With r2SCAN+U and HSE06, we obtain for triclinic FeB₂O₄ (P1̄, triclinic) an electronic permittivity of 3.36, an ionic permittivity of 5.70, a refractive index of 1.83, a birefringence of 0.050, a reflectance below the gap of 0.086 and an electronic polarisability of 5.96 Å³ per formula unit.